[PBEsol] CuGaSeTe [R3m]: unit-cell volume (hexagonal axes, Z = 3) = 295.7 Å³
[PBEsol] CaSrTi₂O₆ [Amm2]: unit-cell volume = 233.1 Å³, number of formula units Z = 2